compound, space group, case, theory, remark, result, experimental value
InNpI4, C2/c, -, r2SCAN+rVV10, -, field gradient Vzz (In) 2.81 ×10²¹ V/m²; field gradient's asymmetry (In) 0.58; quadrupole coupling size (In) 52.5 MHz; highest NQR line (In) 8.50 MHz, -
cubic Sr2LuFeO6, No. 225, (001) plane strained biaxially by +1%, TM, not the ground state, largest spin moment on one atom 2.352 μB, -
tetragonal Mg3PdCu2, No. 123, -, r2SCAN meta-GGA, -, interband ε2 (0.5 eV) 46; interband ε2 (0.75 eV) 50; interband ε2 (1 eV) 23; interband ε2 (1.25 eV) 11; interband ε2 (1.5 eV) 8.6; interband ε2 (2 eV) 12, -
tetragonal LiAuAl2Se4, No. 121, -, BLYP, -, bulk modulus 43 GPa, -
Sc4Cr2Al3C3, C2/c, -, r2SCAN meta-GGA, -, mean Bader charge (Sc) 1.55 e; mean Bader charge (Cr) 0.81 e; mean Bader charge (Al) -0.75 e; mean Bader charge (C) -1.86 e, -
triclinic C24H22Br6N4O2Pt, No. 2, -, r2SCAN+rVV10, -, volume 11.4 Å³ per atom, -
orthorhombic Cr2RuSb6, No. 58, -, r2SCAN+rVV10, -, net moment 0.00 μB per atom, -
monoclinic K2PbZn2Se4, No. 12, -, r2SCAN+rVV10, -, hole mass (along b) 0.46 m_e; hole mass (along c) 0.75 m_e; hole mass (normal to the bc plane) 13 m_e, -
Na3Ce2ZrSe6, C2/m, -, r2SCAN+rVV10, -, distance to the next valence band of its spin 0.21 eV, -
monoclinic Sr10Cu5WMo4O30, No. 12, -, r2SCAN meta-GGA, -, mean electron mass 2.00 electron masses, -
Mg2VO4, Fd-3m, "Na substituting for Mg, 1 in 8", r2SCAN meta-GGA, doubtful: it includes the strain energy of another functional's geometry, substitution energy 1.64 eV, -
G-phase Sc6Ni16Si7, -, -, r2SCAN meta-GGA, -, states at the Fermi level 0.66 per eV per atom, -
tetragonal Sc5Ga2Sn, No. 140, -, r2SCAN meta-GGA, -, states at Fermi level with spin-orbit coupling 0.65 per eV per atom, -
monoclinic Hf4Mo2Ga3C3, No. 15, -, r2SCAN meta-GGA, -, nearest neighbours (Mo–C) 2.11 Å; nearest neighbours (Hf–C) 2.24 Å; nearest neighbours (Ga–Ga) 2.73 Å, -
zinc-blende beryllium monosulfide, No. 216, -, r2SCAN meta-GGA, -, mean static permittivity 7.1; mean polar phonon 83 meV; mean phonon 50 meV, -
Ag2HgSiTe4, I-42m, -, r2SCAN+rVV10, -, states at Fermi level with spin-orbit coupling 0.003 per eV per atom, -
cubic Li4Cl3Br, No. 221, "ε_biax = +2.4% in the (001) plane, all other strains zero", WC, -, "energy relative to the unstrained cell 3.693 meV/atom; mean in-plane stress, positive in tension 1.709 GPa", -
tetragonal AgAl3As2Te2, No. 115, "Al vacancy defect, 2f site at (0.5, 0.5, 0.28), at the chemical potential limit giving the lowest defect formation energy", r2SCAN+rVV10 with HSE06 band edges, -, formation energy with Fermi level at valence band top (charge -3) 4.00 eV, -
orthorhombic diarsenic pentasulfide, No. 43, -, r2SCAN meta-GGA, -, bulk modulus 7 GPa, -
VO2(M1), P21/c, -, r2SCAN+U, -, rms displacement along one axis at 298 K (V) 0.068 Å; rms displacement along one axis at 298 K (O) 0.072 Å, -
orthorhombic GePbMg2O4, No. 25, -, r2SCAN+rVV10, doubtful: the gap is so narrow that the bands may be crossed or inverted, calculated smallest direct gap 0.115 eV, -
monoclinic WO(PO4), No. 15, -, r2SCAN+U, -, elastic constant (C11) 321 GPa; elastic constant (C12) 45.4 GPa; elastic constant (C13) 123 GPa; elastic constant (C22) 55.1 GPa; elastic constant (C23) 15.5 GPa; elastic constant (C33) 263 GPa, -
Sn2P2Se6, P21/c, -, r2SCAN+rVV10, -, energy above hull 12 meV/atom; cohesive energy 3.32 eV/atom; density 4.97 g/cm³; formation energy with spin-orbit coupling -0.288 eV/atom, "density = 5.056 g/cm³ (single crystal, calculated from X-ray cell)"
monoclinic metatelluric acid, No. 14, -, r2SCAN+D4, -, density 4.75 g/cm³; energy above competing phases 13 meV/atom, -
In2O3, Ia-3, "Cl migration by the interstitial mechanism, bixbyite, charge +1", HSE06 hybrid DFT, -, migration barrier (in all three dimensions) 1.53 eV, -
(11-20) trigonal CoAg3Cu2 surface, No. 156, film thickness 5.4 Å, HSE06 hybrid DFT, -, density of states within about 0.2 eV of the Fermi level 0.284 states/eV per atom; largest spin moment on one atom 2.066 μB, -
PbP7, P21/c, holes, HSE06 with spin–orbit coupling, -, highest power factor over relaxation time (300 K) 6.7 ×10¹⁰ W/(m K² s); highest power factor over relaxation time (600 K) 19 ×10¹⁰ W/(m K² s); highest power factor over relaxation time (900 K) 29 ×10¹⁰ W/(m K² s), -
Y2In2GaN5, R-3m, -, r2SCAN meta-GGA, -, lowest optical phonon at the zone centre (negative if imaginary) 54.32 cm⁻¹, -
Mg2MnCu3Bi3, Imm2, -, r2SCAN meta-GGA, -, volume 21.1 Å³ per atom, -
orthorhombic cobaltous bromide, No. 62, -, r2SCAN+rVV10, -, density 5.13 g/cm³; energy above competing phases 25 meV/atom; cohesive energy 3.23 eV/atom, "CoBr2 (P-3m1): cohesive energy = 2.99 eV per atom (heats of formation); CoBr2 (hexagonal, P-3m1): density = 4.909 g/cm³ (298 K)"
Rb4SiO4, P-1, -, r2SCAN meta-GGA, -, energy above hull 0.0 meV/atom; cohesive energy 4.26 eV/atom; density 4.00 g/cm³, -
rhombohedral CdGa4Sb4S, No. 160, -, r2SCAN+rVV10, -, isochoric specific heat at 298 K 0.259 J/(g K), -